crystal, symmetry, method, result
Mn2CuSi2, "Pmma, no. 51", DFT (PBE), unit cell volume (Z = 2) 127.4 Å³; volume per atom 12.74 Å³
NaInTe2, "I4/mcm, no. 140", r²SCAN0, unit cell volume (16 atoms) 504.2 Å³